Calculated properties

Compound; Symmetry; Case; Method; Result
Ac2CoAlO6; Fm-3m, No. 225; temperature: 300; Boltzmann equation in PBEsol; mean lattice thermal conductivity in PBEsol at 300 K 7.87 W/(m K)
NaAuSe; Pnma, No. 62; element: Na; r2SCAN+rVV10; lowest frequency by r2SCAN with dispersion forces among the optical phonons at the zone's centre and the waves that double the cell 20 cm⁻¹
Sr2MgN2; I4/mmm, No. 139; -; r2SCAN; "density 3.75 g/cm³; cohesive energy 3.61 eV/atom; states at Fermi level 0.02 per eV per atom"
NdRe2Si2; Imma, No. 74; -; r2SCAN; "density 10.55 g/cm³; energy above competing phases -16 meV/atom; states at Fermi level 0.31 per eV per atom"
LiB2C2; P-3m1, No. 164; -; r2SCAN+rVV10; "spin polarisation of the current, negative for the minority spin 0.0 %; root-mean-square Fermi velocity 7.23 10⁵ m/s; lowest plasma frequency of any direction 5.49 eV; resistivity times mean free path 9.6 10⁻¹⁶ Ω m²; resistivity times mean free path, along the best axis 8.4 10⁻¹⁶ Ω m²; resistivity times mean free path, along the worst axis 13.7 10⁻¹⁶ Ω m²"
Bi2InGaO6; R3, No. 146; -; r2SCAN; net magnetic moment 0.00 μB/atom
Mn3Ti3O8; R-3m; -; r2SCAN; "density 4.59 g/cm³; energy above competing phases 41 meV/atom; cohesive energy 6.01 eV/atom; states at Fermi level 0.21 per eV per atom"
BaGeCl6; P6_3/m, No. 176; -; HSE06; calculated band gap 3.39 eV
Ba2TaO4; I4/mmm; -; r2SCAN; "least plasma energy over polarisations 2.44 eV; share of sunlight that a flat surface absorbs 56 %"
zinc blende WN; -; -; PW91; "density of states within about 0.2 eV of the Fermi level 0.949 states/eV per atom; mean Fermi velocity 4.684 10⁵ m/s; energy relative to the wurtzite structure 276.7 meV/atom"
Mg2CdZn3; P6_3/mmc, No. 194; -; r2SCAN; volume 17.5 Å³/atom
monoclinic AgSCN; -; -; r2SCAN; net magnetic moment 0.00 μB/atom
Pb2Fe5O9; Cm, No. 8; -; r2SCAN+U; volume 14.3 Å³/atom
YZn2Al; Fm-3m, No. 225; -; r2SCAN; volume 18.1 Å³/atom
NaBiS2; R-3m, No. 166; biaxially strained by +1.6% in the (0001) plane; PBE; "hole mass (harmonic mean over directions) 0.848 m_e; energy relative to the unstrained cell 3.301 meV/atom; mean in-plane stress, positive in tension 1.414 GPa"
Cu2OCl2; Fddd; -; r2SCAN; energy above competing phases 5 meV/atom